First-principles data

CsCl-type PdLu by DFT (r2SCAN) -> total spin moment 0.00 μB/formula unit
GdKTe4 (P4/nbm) by PBEsol+SOC (remark: other calculations of this phase find no net moment) -> magnetic moment 6.89 μB per formula unit
Ru2KAs2 (I4/mmm) by r²SCAN+rVV10 -> magnetic moment 0.00 μB/formula unit
W2Zr7Ge2C8 (P63/mmc) by DFT (LDA) -> magnetic moment per formula unit 0.00 μB
Pd5CaAs2 (I4/mmm) by DFT (r2SCAN) -> net moment 0.00 μB/formula unit
InLa5Te4 (I4/m) by r²SCAN+rVV10 -> total magnetic moment 0.00 μB per formula unit
Ni2CoGe3 (P4/mmm) by DFT (LDA) -> net moment per formula unit 0.31 μB
CsTi4Sb12 (Im-3) by DFT (r2SCAN) -> total magnetic moment 0.00 μB/formula unit
CrAuTe2 (R3m) by DFT (r2SCAN) (remark: the magnetic order is undecided) -> magnetic moment 0.00 μB per formula unit
PtK2Te (Cmcm) by DFT (r2SCAN) -> total magnetic moment per formula unit 0.00 μB
YSF (P213) by r²SCAN+D4 -> total magnetic moment per formula unit 0.00 μB
CrI2 (P21) by PBE+D3(BJ) -> total magnetic moment 0.00 μB/formula unit
MnV3Fe4Co4Si4 (P-43m) by DFT (PBE) (remark: another spin order may be lower) -> total magnetic moment 9.87 μB per formula unit
CaScAg2 (Fm-3m) by DFT (PBE) -> total magnetic moment 0.00 μB/formula unit
Be4BC (P4/mmm) by DFT (r2SCAN) -> total magnetic moment 0.00 μB per formula unit
V2OsO6 (P21) by DFT (r2SCAN) -> total spin moment 0.00 μB/formula unit
Ni4Fe3Nb2 (C2/m) by DFT (r2SCAN) (remark: another spin order may be lower) -> net moment 7.72 μB/formula unit
Li2Si2O5 (Ccc2) by DFT (r2SCAN) -> total magnetic moment 0.00 μB per formula unit
Hg2SiF6 (P3m1) by DFT (r2SCAN) -> net moment m per formula unit 0.00 μ_B
LaKO2 (R-3m) by r²SCAN+rVV10 -> total spin moment 0.00 μB/formula unit
Mn3PS8 (R-3m) by r²SCAN+rVV10 -> magnetic moment per formula unit 0.00 μB
Cs2LiCeI6 (Fm-3m) by r²SCAN+U (remark: the magnetic order is undecided) -> net moment m per formula unit 1.0 μ_B
Y3GeSe2 (Immm) by r²SCAN+rVV10 -> total spin moment per formula unit 0.00 μB
BaSbP (P21/m) by r²SCAN+rVV10 -> net moment per formula unit 0.00 μB